Computed values

Q: What does r2SCAN+rVV10 give for orthorhombic Cs3S4V (space group #62)?
A: The energy separation ΔE to the next valence band is 0.00 eV.

Q: What does r2SCAN with HSE06 band edges give for S on F's site in CaMg(AsO4)F (space group C2/c) (in the growth that favours it most) (remark: further charges may be stable)?
A: The formation energy (E_F = E_g/2) is 4.19 eV.

Q: What does r2SCAN with HSE06 band edges give for a Li-on-Sr antisite in tetragonal GeLi2S4Sr (space group #121) (Δμ at the growth limit of lowest defect ΔH_f)?
A: The formation energy (E_F = E_g/2) is 0.36 eV.

Q: What does PET-OMAD-S (machine-learned potential) give for AlIn5As6 (space group P-31m)?
A: The modulus of rigidity (Hill average) is 16.15 GPa, the VRH Young's modulus is 44.81 GPa, the maximum phonon frequency at Γ (simulation cell) is 211.5 cm-1, the E_mix (ref. AlAs and InAs, both P63/mmc) is 18.53 meV per atom, the Poisson's ratio ν_H in the Hill approximation is 0.388 and the longitudinal wave velocity of the polycrystalline aggregate is 3.671 km s⁻¹.

Task: estimate the HSE06 hybrid DFT result for tetragonal Cl5CrTl2 (space group #123).
Answer: magnitude of the largest Cr magnetic moment within atomic spheres 2.74 μB

Task: estimate the r2SCAN meta-GGA result for monoclinic BeCsF6Y (space group #11).
Answer: cesium 5p occupation number per atom 5.9, Cs 5p-band center vs. VBM (occupied states) -3.86 eV, yttrium 4d occupation number per atom 0.9, Y 4d-band center vs. VBM (occupied states) -2.17 eV, fluorine 2p occupation number per atom 5.6 and F 2p-band center vs. VBM (occupied states) -1.35 eV

Task: estimate the r2SCAN+rVV10 result for a self-localized electron in monoclinic C12H10CdN2O8 (space group #13) (remark: the carrier may be free).
Answer: polaron binding energy 0.27 eV, E_c − E_t 0.67 eV and strain energy of the distorted lattice 0.40 eV

Q: What does r2SCAN meta-GGA give for tetragonal BaZn4 (space group #139)?
A: The barium 5p occupation number per atom is 6.0, the Ba 5p-band center vs. E_F (occupied states) is -13.62 eV, the zinc 3d occupation number per atom is 10 and the Zn 3d-band center vs. E_F (occupied states) is -7.37 eV.

Q: What does rev-vdW-DF2 give for BaRh2GeAs (space group I4mm) (+3% biaxial strain in the (001) plane)?
A: The average volume per atom is 22.4 Å³/atom.

Task: estimate the r2SCAN+rVV10 result for YSF(10-10) deposited on ZnSe(110).
Answer: W_sep 0.64 J/m^2, smallest cross-interface atomic separation 2.27 Å and interface dipole (ID) 0.15 eV

Q: What does RPA+ on HSE06's orbitals give for S(i) migration in AlAs (charge state 0)?
A: The migration energy for three-dimensional diffusion is 0.89 eV.

Q: What does r2SCAN+rVV10 give for Ho2Te5 (space group Cmcm)?
A: The interlayer slip barrier per unit area is 4.00 meV/Å^2 and the barrier height for layer gliding (at the higher-barrier gap where there are two) is 4.00 meV/Å^2.

Q: What does revTPSS give for cubic ordered Al0.5Ga0.5P0.25As0.75 (space group #216) (remark: doubtful: it includes the strain energy of another functional's geometry)?
A: The formation energy per atom is -0.40 eV/atom.

Task: estimate the DFT (PBEsol) result for a Mg-on-Ti substitution (12-fold site) in tetragonal Se4Ti5 (space group #87) (1 in every 15 substituted).
Answer: substitution energy E_sub 1.41 eV

Q: What does PBE0 give for an Al-on-La substitution next to an O interstitial in A-type La2O3 (remark: the host may rearrange around Al_La–O_i(+2))?
A: The E(2+/1+) - E_VBM is 1.46 eV.

Q: What does r2SCAN+U+rVV10 give for WH2Br6 (space group C2/c)?
A: The tungsten 5d occupation number per atom is 4.4, the W 5d-band center vs. VBM (occupied states) is -3.38 eV, the hydrogen 1s occupation number per atom is 0.5, the H 1s-band center vs. VBM (occupied states) is -5.30 eV, the bromine 4p occupation number per atom is 5.3 and the Br 4p-band center vs. VBM (occupied states) is -2.38 eV.